First-principles data

Q: What does non-SCC DFTB (tight binding) give for alpha-cristobalite SiO2?
A: The unit cell volume is 162.3 Å³ and the number of formula units Z is 4.

Task: estimate the r²SCAN result for L12 YAl3.
Answer: cell volume 76.23 Å³ and number of atoms in the cell 4

Task: estimate the TM result for bromellite (BeO).
Answer: volume of the conventional unit cell 27.55 Å³, number of atoms in the cell 4 and volume per atom 6.887 Å³

Q: What does GGA-PBEsol give for SrLaAu2P2 (P-3m1)?
A: The volume of the conventional unit cell (Z = 1) is 132.8 Å³.

Q: What does r2SCAN+rVV10 give for alpha-SnSe?
A: The volume of the unit cell is 219.1 Å³ and the number of atoms in the cell is 8.

Task: estimate the PET-OMAD-S (machine-learned potential) result for Sn3Ge4 (R-3m, #166).
Answer: cell volume V (hexagonal axes, Z = 6) 1164 Å³

Task: estimate the r2SCAN+U result for Tutton salt Cs2Co(SO4)2·6H2O.
Answer: unit cell volume 722.9 Å³ and number of atoms in the cell 62

Q: What does PBE+D3 give for In2NSb (P-4m2, #115)?
A: The cell volume V is 195.8 Å³ and the number of formula units Z is 2.

Q: What does r2SCAN+rVV10 give for SrY2ZnO5 (Pna21)?
A: The volume of the conventional unit cell is 477.7 Å³ and the number of formula units Z is 4.

Q: What does r²SCAN give for Cm2Ni2Cu (Immm, #71)?
A: The unit-cell volume (10 atoms) is 180.1 Å³.

Task: estimate the GGA-PBE result for Er3Cr3Ge2As (P21/m).
Answer: cell volume (18 atoms) 345.4 Å³

Task: estimate the MACE-MPA-0 (machine-learned potential) result for Hf4TiSnSiGeO16 (Pmmm, #47).
Answer: unit cell volume (24 atoms) 274.6 Å³ and volume per atom 11.44 Å³